Task: estimate the r²SCAN result for tetragonal Ni9Al2Si [P4/mmm, #123].
Answer: log-log slope of magnetic moment versus volume 1.18 and hydrostatic bulk modulus 213 GPa

Q: What does r²SCAN give for orthorhombic Hf2TiN3 [Immm, #71]?
A: The log-log slope of magnetic moment versus volume is 6.84 and the hydrostatic bulk modulus is 257 GPa.

Q: What does r²SCAN give for rhombohedral La3PdO6 [R-3, #148]?
A: The log-log slope of magnetic moment versus volume is 0.05 and the hydrostatic bulk modulus is 132 GPa.

Q: What does r²SCAN give for tetragonal CrPt2Cu [P4/mmm, #123]?
A: The log-log slope of magnetic moment versus volume is 0.56 and the hydrostatic bulk modulus is 206 GPa.

Task: estimate the r²SCAN result for orthorhombic Sc8Fe2Zn [Imm2, #44].
Answer: log-log slope of magnetic moment versus volume 1.30 and hydrostatic bulk modulus 64.6 GPa

Q: What does r²SCAN give for orthorhombic NiCu3 [Cmmm, #65]?
A: The log-log slope of magnetic moment versus volume is 3.62 and the hydrostatic bulk modulus is 173 GPa.

Task: estimate the r²SCAN result for cubic V6AuSb [Pm-3, #200].
Answer: log-log slope of magnetic moment versus volume 2.77 and hydrostatic bulk modulus 133 GPa

Q: What does r²SCAN give for tetragonal Nb14FePt [P4/mmm, #123]?
A: The log-log slope of magnetic moment versus volume is 2.66 and the hydrostatic bulk modulus is 180 GPa.